When Mg3S2Se in R3m is calculated with PBEsol, the unit cell volume (hexagonal axes) is 426.8 Å³, the number of formula units Z is 3 and the volume per atom is 23.71 Å³. We ran EAM (force field) on Fe2Co3Ni3 in P4mm and found that its conventional cell volume is 89.40 Å³, its number of formula units Z is 1 and its volume per atom is 11.18 Å³. When Sc3Pd4Sn in Im-3m is calculated with r2SCAN, the unit cell volume (16 atoms) is 284.2 Å³ and the volume per atom is 17.76 Å³. When FrPb2F5 in I4/mmm is calculated with r2SCAN, the volume of the conventional unit cell (Z = 2) is 317.7 Å³. We ran r2SCAN on BaSr2Cd3O6 in C2 and found that its cell volume is 437.9 Å³ and its number of formula units Z is 2. We ran MACE-MPA-0 (machine-learned potential) on ordered RuNiGe0.75Si1.25 in Pm and found that its conventional cell volume is 217.2 Å³ and its number of atoms in the cell is 16. We ran PBE on LiMgPtSn in F-43m and found that its cell volume V is 274.2 Å³ and its number of atoms in the cell is 16. When YScInAl in P4mm is calculated with SevenNet-0 (machine-learned potential), the unit cell volume is 92.00 Å³ and the number of atoms in the cell is 4. When InAl3N4 in P3m1 is calculated with PBEsol, the unit cell volume is 93.18 Å³, the number of formula units Z is 1 and the volume per atom is 11.65 Å³. When GeTiCSn in Pmm2 is calculated with PBE, the unit cell volume is 78.41 Å³ and the number of atoms in the cell is 4. We ran r2SCAN on LiPuSe2 in R-3m and found that its unit cell volume (hexagonal axes) is 293.9 Å³ and its number of formula units Z is 3. When CoNiB2 in Amm2 is calculated with BEEF-vdW, the unit cell volume is 63.84 Å³ and the number of formula units Z is 2. When rock salt cadmium telluride in Fm-3m is calculated with PBEsol, the volume of the unit cell (Z = 4) is 216.8 Å³. We ran r2SCAN on KI in Cmcm and found that its cell volume V is 336.6 Å³ and its number of formula units Z is 4. When RbGeI3 in Pna21 is calculated with r2SCAN+rVV10, the unit cell volume is 812.8 Å³ and the number of atoms in the cell is 20. We ran r2SCAN on FeMo2Mn in F-43m and found that its volume of the conventional unit cell (Z = 4) is 220.1 Å³ and its volume per atom is 13.76 Å³.